{"compound": "Ga₅Hf₂", "space_group": "P4/mbm, tetragonal", "method": "DFT (r2SCAN)", "unit-cell volume [Å³]": 256.3, "number of formula units Z": 2}
{"compound": "α-PbO2-type germanium oxide", "method": "DFT (PBE)", "volume of the unit cell [Å³]": 114.6, "number of formula units Z": 4}
{"compound": "Ge₂O₅Sr", "space_group": "C2/c, monoclinic", "method": "DFT (r2SCAN)", "cell volume [Å³]": 385.0, "number of formula units Z": 4}
{"compound": "AlCaIrZr", "space_group": "F4̄3m, cubic", "method": "DFT (r2SCAN)", "unit cell volume (16 atoms) [Å³]": 290.3}
{"compound": "tetragonal tungstic oxide", "space_group": "P4/nmm, tetragonal", "method": "DFT (PBE)", "unit cell volume [Å³]": 114.7, "number of atoms in the cell": 8}
{"compound": "disilver trioxide", "space_group": "Fdd2, orthorhombic", "method": "MACE-MPA-0+D3(BJ) (machine-learned potential)", "unit-cell volume (40 atoms) [Å³]": 511.4}
{"compound": "hafnium germanate", "space_group": "I4₁/a, tetragonal", "method": "DFT (r2SCAN)", "volume of the conventional unit cell [Å³]": 246.2, "number of formula units Z": 4, "volume per atom [Å³]": 10.26}
{"compound": "Ta6PdAu", "space_group": "P4/mmm", "method": "DFT (r2SCAN)", "cell volume V [Å³]": 280.6, "number of formula units Z": 2}
{"compound": "NaSbTe₂", "space_group": "R3̄m, rhombohedral", "method": "r²SCAN+rVV10", "unit cell volume (hexagonal axes) [Å³]": 372.2, "number of atoms in the cell": 12}
{"compound": "Ca4Ir2InGaN2", "space_group": "I4/mmm", "method": "rev-vdW-DF2", "unit-cell volume (20 atoms) [Å³]": 389.7, "volume per atom [Å³]": 19.49}
{"compound": "LiO₄Rb₂V", "space_group": "Cmc2₁, orthorhombic", "method": "DFT (PBE)", "unit cell volume [Å³]": 566.4, "number of formula units Z": 4}
{"compound": "AgCuF₅Rb", "space_group": "C2/c, monoclinic", "method": "DFT (r2SCAN)", "conventional cell volume [Å³]": 490.6, "number of atoms in the cell": 32}
{"compound": "MnPt₅", "space_group": "P4/mmm, tetragonal", "method": "DFT (r2SCAN)", "unit cell volume [Å³]": 90.30, "number of atoms in the cell": 6}
{"compound": "PdAu", "space_group": "P4/nmm", "method": "EAM (force field)", "cell volume [Å³]": 63.42, "number of formula units Z": 2, "volume per atom [Å³]": 15.85}
{"compound": "As₂SiTa₃Zr₃", "space_group": "P6̄2m, hexagonal", "method": "DFT (r2SCAN)", "cell volume V (9 atoms) [Å³]": 161.9}
{"compound": "GaPt₆Zn", "space_group": "Cmmm, orthorhombic", "method": "hybrid DFT (HSE06)", "cell volume (Z = 2) [Å³]": 239.2, "volume per atom [Å³]": 14.95}
{"compound": "AlCu₂Ta", "space_group": "P4mm, tetragonal", "method": "DFT (r2SCAN)", "unit cell volume (Z = 1) [Å³]": 55.38, "volume per atom [Å³]": 13.84}
{"compound": "rock-salt tin(II) sulfide", "space_group": "Fm3̄m, cubic", "method": "HSEsol", "unit cell volume [Å³]": 187.8, "number of formula units Z": 4, "volume per atom [Å³]": 23.48}
{"compound": "2H-CdI2", "space_group": "P-3m1", "method": "DFT (LDA)", "volume of the conventional unit cell (Z = 1) [Å³]": 99.94}
{"compound": "ordered Hf₀.₅Zr₀.₅O₂", "space_group": "Pm, monoclinic", "method": "DFT (r2SCAN)", "unit cell volume [Å³]": 67.68, "number of atoms in the cell": 6}
{"compound": "AgAsOTh", "space_group": "Cmme, orthorhombic", "method": "DFT (r2SCAN)", "unit cell volume [Å³]": 311.5, "number of atoms in the cell": 16}
{"compound": "Sc2InAlN4", "space_group": "P3m1", "method": "DFT (PBEsol)", "unit-cell volume [Å³]": 107.6, "number of atoms in the cell": 8}
{"compound": "SnTaPt2Se8", "space_group": "P2/m", "method": "r²SCAN+rVV10", "unit cell volume [Å³]": 282.6, "number of formula units Z": 1}
{"compound": "Al₃Ge₂Hf₃Pt", "space_group": "P6̄2m, hexagonal", "method": "DFT (r2SCAN)", "conventional cell volume (Z = 1) [Å³]": 154.6, "volume per atom [Å³]": 17.18}
{"compound": "Ga₃In₂NiY₃", "space_group": "P6̄2m, hexagonal", "method": "DFT (r2SCAN)", "cell volume V (Z = 1) [Å³]": 190.5, "volume per atom [Å³]": 21.17}
{"compound": "Ca₂Li₂O₄Sr", "space_group": "R3m, rhombohedral", "method": "DFT (r2SCAN)", "cell volume (hexagonal axes) [Å³]": 342.9, "number of atoms in the cell": 27, "volume per atom [Å³]": 12.70}
{"compound": "C₅Ti₈", "space_group": "R3̄m, rhombohedral", "method": "PET-MAD-S 1.6 (machine-learned potential)", "unit cell volume (hexagonal axes, Z = 3) [Å³]": 484.5}
{"compound": "Al₂Ga₃InSb₆", "space_group": "C222, orthorhombic", "method": "DFT (r2SCAN)", "unit-cell volume [Å³]": 720.8, "number of atoms in the cell": 24}
{"compound": "zinc zirconate", "space_group": "R3c, rhombohedral", "method": "MACE-MPA-0 (machine-learned potential)", "volume of the unit cell (hexagonal axes, 30 atoms) [Å³]": 366.5}
{"compound": "B₂O₆RbTa", "space_group": "Cm, monoclinic", "method": "DFT (PBE)", "cell volume V [Å³]": 295.6, "number of formula units Z": 2}
{"compound": "Ba₂SnZn₇", "space_group": "P4̄m2, tetragonal", "method": "DFT (PBEsol)", "conventional cell volume [Å³]": 219.2, "number of atoms in the cell": 10, "volume per atom [Å³]": 21.92}
{"compound": "F₉Li₇V", "space_group": "Cm, monoclinic", "method": "r²SCAN+U", "cell volume [Å³]": 307.4, "number of formula units Z": 2}